Simulation summary

We ran r2SCAN+rVV10 on Mo2SeS3 [P3m1] and found that its enthalpy of formation is -0.9 eV atom⁻¹.

We ran MACE-MPA-0 (machine-learned potential) on K2Bi2O5 [P1] and found that its enthalpy of formation is -1.4 eV atom⁻¹.